{"compound": "Li6WN4", "space_group": "P42/nmc", "method": "r²SCAN", "temperature coefficient of the band gap at 300 K [meV/K]": -0.55, "zero-point renormalization of the band gap [meV]": -471, "band-gap renormalisation ΔEg at T = 300 K [meV]": -545, "Eg(300 K) − Eg(0 K) [meV]": -74, "mean ε∞": 4.50}
{"compound": "SbSiTe3", "space_group": "R-3", "method": "r²SCAN", "(∂Eg/∂T)_V at 300 K [meV/K]": -0.26, "constant-volume zero-point band-gap renormalisation [meV]": -41, "phonon-induced band gap shift at 300 K (fixed lattice, including zero-point motion) [meV]": -101}
{"compound": "Al1 Ga1 O3", "space_group": "R32, #155", "method": "r²SCAN", "temperature coefficient of the band gap at 300 K [meV/K]": -0.81, "zero-point renormalization of the band gap [meV]": -668, "band-gap renormalisation ΔEg at T = 300 K [meV]": -780, "Eg(300 K) − Eg(0 K) [meV]": -112, "mean ε∞": 3.50}
{"compound": "Ga1 O6 Y3", "space_group": "Cmc2_1, #36", "method": "r²SCAN", "temperature coefficient of the band gap at 300 K [meV/K]": -0.91, "zero-point renormalization of the band gap [meV]": -541, "band-gap renormalisation ΔEg at T = 300 K [meV]": -690, "Eg(300 K) − Eg(0 K) [meV]": -149, "mean ε∞": 3.80}
{"compound": "alpha-triphosphorus pentanitride", "space_group": "C2/c, #15", "method": "r²SCAN", "(∂Eg/∂T)_V at 300 K [meV/K]": -0.42, "constant-volume zero-point band-gap renormalisation [meV]": -499, "phonon-induced band gap shift at 300 K (fixed lattice, including zero-point motion) [meV]": -558}
{"compound": "scheelite-type calcium tungsten oxide", "method": "r²SCAN", "temperature coefficient of the band gap at 300 K [meV/K]": -1.01, "zero-point renormalization of the band gap [meV]": -686, "band-gap renormalisation ΔEg at T = 300 K [meV]": -844, "Eg(300 K) − Eg(0 K) [meV]": -158, "mean ε∞": 3.60, "measured": "electronic permittivity = 3.75 (scheelite, along c)"}
{"compound": "Zr2O(PO4)2 (zirconium oxyphosphate)", "space_group": "Cmce, #64", "method": "r²SCAN", "(∂Eg/∂T)_V at 300 K [meV/K]": -0.59, "constant-volume zero-point band-gap renormalisation [meV]": -687, "phonon-induced band gap shift at 300 K (fixed lattice, including zero-point motion) [meV]": -774}
{"compound": "Ag1 In3 P2 Se2", "space_group": "P-4m2, #115", "method": "r²SCAN", "temperature coefficient of the band gap at 300 K [meV/K]": -0.02, "zero-point renormalization of the band gap [meV]": -45, "band-gap renormalisation ΔEg at T = 300 K [meV]": -30, "Eg(300 K) − Eg(0 K) [meV]": 15, "mean ε∞": 9.10}
{"compound": "CaGe2O5", "space_group": "Pbam", "method": "r²SCAN", "thermal-expansion term (dE_g/dT)_TE at 300 K [meV/K]": -0.24, "zero-point lattice expansion (ZPLE) contribution to the band gap ZPR [meV]": -89, "band gap shift at 300 K due to zero-point and thermal lattice expansion [meV]": -127}
{"compound": "wurtzite MgTe", "space_group": "P63mc", "method": "r²SCAN", "(∂Eg/∂T)_V at 300 K [meV/K]": -0.89, "constant-volume zero-point band-gap renormalisation [meV]": -112, "phonon-induced band gap shift at 300 K (fixed lattice, including zero-point motion) [meV]": -320}